{"formula": "Ag2HgSnTe2S2", "sg": "C2", "xc": "r2SCAN+rVV10", "mean atomic volume [Å³/atom]": 28.2}